DFT results

crystal & space group & functional & maximum longitudinal piezoelectric stress coefficient [C m⁻²] & maximum longitudinal piezoelectric strain constant [pC/N] & highest shear-mode piezoelectric charge coefficient [pC/N] & hydrostatic piezoelectric strain coefficient (magnitude) [pC/N] & effective g$_{33}$ along the optimum direction [mV m/N] & square of the maximum thickness-mode electromechanical coupling factor [%] \\
\hline
ZnBaOTe & P6$_3$mc & r2SCAN+rVV10 and r2SCAN & 0.22 & 3.8 & 8.9 & 1.5 & 40.3 & 0.6 \\
orthorhombic ZnBaTe2O7 & Ama2 & r2SCAN & 0.56 & 2.9 & 4.1 & 0.4 & 16.7 & 0.8 \\
BaSb & P$\bar{6}$2m & r2SCAN+rVV10 and r2SCAN & 0.04 & 1.5 & 3.0 & 0.0 & 17.0 & 0.0 \\
chalcopyrite ZnSiSb$_2$ & - & r2SCAN+rVV10 and r2SCAN & 0.07 & 0.8 & 2.5 & 0.0 & 5.7 & 0.0 \\
TlBSe$_3$ & Cc & r2SCAN & 0.59 & 38.9 & 66.9 & 8.4 & 187 & 6.2 \\
Y2AgAuO4 & P-6m2 & r2SCAN & 0.07 & 0.6 & 1.2 & 0.0 & 6.1 & 0.0 \\
wurtzite CdS & - & r2SCAN+rVV10 and r2SCAN & 0.50 & 11.3 & 16.7 & 0.3 & 126 & 3.2 \\
MgHgTe2 & P-4m2 & r2SCAN+rVV10 and r2SCAN & 0.13 & 3.5 & 8.4 & 0.0 & 29.7 & 0.2 \\
SnBe$_2$SiAs$_4$ & I$\bar{4}$ & r2SCAN & 0.13 & 1.0 & 1.7 & 0.0 & 9.2 & 0.1 \\
V$_4$CaO$_{10}$ & Pmm2 & r2SCAN+U and HSE06 & 0.12 & 3.0 & 7.7 & 2.5 & 54.4 & 0.6 \\
defect chalcopyrite Ga$_2$ZnSe$_4$ & - & r2SCAN & 0.07 & 1.0 & 2.1 & 0.0 & 11.0 & 0.1 \\
Ca11Al14O32 & C2 & r2SCAN & 0.21 & 2.2 & 3.9 & 0.1 & 38.8 & 0.5 \\
wurtzite AlN & P63mc & r2SCAN & 1.51 & 5.0 & 6.0 & 0.9 & 55.6 & 6.8 \\
Ga$_4$InAgTe$_8$ & C2 & r2SCAN+rVV10 and r2SCAN & 0.08 & 1.7 & 4.1 & 0.1 & 15.0 & 0.1 \\
Cu(C$_4$H$_4$N$_2$)(SCN) & P2$_1$ & r2SCAN+rVV10 and r2SCAN & 0.25 & 6.0 & 13.1 & 5.4 & 137 & 2.7 \\
InLaGeS$_4$ & P2$_1$ & r2SCAN+rVV10 and r2SCAN & 0.17 & 6.8 & 16.7 & 3.3 & 41.5 & 0.3 \\